Computed values

We ran PBEsol on rock-salt InN and found that its volume of the conventional unit cell is 100.6 Å³ and its number of formula units Z is 4.
When CaEuCd2Pb2 in P3m1 is calculated with r2SCAN, the unit cell volume is 170.7 Å³, the number of atoms in the cell is 6 and the volume per atom is 28.45 Å³.
When TaW2 in P63/mmc is calculated with PBEsol, the unit cell volume is 204.8 Å³ and the number of atoms in the cell is 12.
When WPtS2Se2 in C2/m is calculated with rVV10, the volume of the conventional unit cell (Z = 2) is 255.9 Å³.
We ran LAK on antifluorite Li2S in Fm-3m and found that its cell volume (Z = 4) is 184.3 Å³.
We ran r2SCAN on ZrNiPd2 in R3m and found that its cell volume V (hexagonal axes) is 541.1 Å³ and its number of formula units Z is 9.
We ran HSE06 on KAgS in Cmcm and found that its unit cell volume is 332.9 Å³ and its number of formula units Z is 4.
When Ge3Se2Te in P21/m is calculated with r2SCAN, the unit-cell volume is 302.1 Å³ and the number of atoms in the cell is 12.
When arsenolite (As2O3) in Fd-3m is calculated with rev-vdW-DF2, the cell volume V (Z = 16) is 1306 Å³.
When MgCd4Te5 in I-4m2 is calculated with HSE06, the cell volume V is 700.3 Å³ and the number of formula units Z is 2.
When Sr4Cu6F19 in I23 is calculated with r2SCAN+U, the unit-cell volume is 738.9 Å³ and the number of atoms in the cell is 58.
We ran HSE06 on Na6TaNbSe8 in Pm and found that its volume of the unit cell is 521.8 Å³ and its number of formula units Z is 1.
When LiPd2 in Fd-3m is calculated with PBEsol, the unit cell volume (Z = 8) is 387.5 Å³ and the volume per atom is 16.15 Å³.
We ran r2SCAN on Si3B3P3H16 in I212121 and found that its unit-cell volume (100 atoms) is 4150 Å³ and its volume per atom is 41.50 Å³.
When BaRhCu2 in R-3m is calculated with r2SCAN, the volume of the unit cell (hexagonal axes) is 258.8 Å³ and the number of atoms in the cell is 12.
When Hf2PdSb3 in P-4m2 is calculated with r2SCAN+SOC, the conventional cell volume (6 atoms) is 132.6 Å³ and the volume per atom is 22.10 Å³.
When TeF4 in P212121 is calculated with r2SCAN+D4, the volume of the unit cell (20 atoms) is 294.6 Å³.
We ran HSE06 on Ga3AlInBi3Sb2 in P1 and found that its volume of the conventional unit cell is 319.1 Å³ and its number of formula units Z is 1.
When CsCuFe2Se4 in Pma2 is calculated with r2SCAN, the unit cell volume (16 atoms) is 481.3 Å³.
We ran rVV10 on Sn2Se3 in R-3m and found that its conventional cell volume (hexagonal axes) is 407.1 Å³ and its number of atoms in the cell is 15.
We ran r2SCAN+D3(BJ) on InGa3AlAs5 in R3m and found that its conventional cell volume (hexagonal axes) is 706.6 Å³, its number of atoms in the cell is 30 and its volume per atom is 23.55 Å³.
We ran rev-vdW-DF2 on WMoS4 in P-6m2 and found that its unit cell volume is 107.4 Å³, its number of formula units Z is 1 and its volume per atom is 17.91 Å³.
When Ta2MoMn in P4/mmm is calculated with MACE-MPA-0 (machine-learned potential), the volume of the conventional unit cell (Z = 1) is 63.19 Å³.
We ran PBEsol on KZn4SnAs2 in P4/mmm and found that its unit cell volume is 175.1 Å³ and its number of atoms in the cell is 8.
When ZrTe2 in P21/m is calculated with HSEsol, the unit cell volume is 168.9 Å³ and the number of atoms in the cell is 6.
When Na2CePrSe4 in P2/m is calculated with r2SCAN+rVV10, the volume of the conventional unit cell is 218.9 Å³, the number of atoms in the cell is 8 and the volume per atom is 27.36 Å³.
When α-MoO3 is calculated with r2SCAN+rVV10, the unit cell volume is 197.8 Å³ and the number of atoms in the cell is 16.
We ran r2SCAN on SrCaCr2O8 in I-4m2 and found that its unit cell volume (24 atoms) is 349.2 Å³.
We ran r2SCAN+rVV10 on orthorhombic perovskite SrNbO3 and found that its cell volume (20 atoms) is 259.5 Å³.
We ran r2SCAN on GeZrO3 in P4mm and found that its volume of the conventional unit cell is 70.19 Å³, its number of atoms in the cell is 5 and its volume per atom is 14.04 Å³.
We ran r2SCAN+rVV10 on BaMnF4 in Cmc21 and found that its conventional cell volume is 371.8 Å³ and its number of atoms in the cell is 24.
When NbAs in I41md is calculated with LDA, the conventional cell volume is 134.3 Å³ and the number of formula units Z is 4.